Calculated properties

NaRhF6 (#148) by PBEsol -> unit cell volume (hexagonal axes, Z = 3) 368.1 Å³
YNi3ZnAl (#10) by r2SCAN -> volume of the conventional unit cell 87.12 Å³, number of atoms in the cell 6, volume per atom 14.52 Å³
NaInTe2 (I4/mcm) by vdW-DF-cx -> cell volume (Z = 4) 485.9 Å³, volume per atom 30.37 Å³
Hg3Zn3Se4Te2 (Cm) by Stillinger-Weber (force field) -> conventional cell volume 653.5 Å³, number of formula units Z 2